Simulation summary

r²SCAN predicts that Ta₂S₃ (space group P2₁/m) has an energy above hull of 64 meV/atom, a cohesive energy of 6.11 eV/atom, a states at Fermi level of 0.45 per eV per atom, an unenhanced Sommerfeld coefficient of 5.30 mJ/(mol K²), a density of 8.53 g/cm³ and a formation energy with spin-orbit coupling of -1.147 eV/atom.
r²SCAN gives W₃VB₄ (space group Pmm2) an energy above hull of 7 meV/atom, a cohesive energy of 7.20 eV/atom, a states at Fermi level of 0.41 per eV per atom, an unenhanced Sommerfeld coefficient of 7.76 mJ/(mol K²), a density of 13.38 g/cm³ and a formation energy with spin-orbit coupling of -0.515 eV/atom.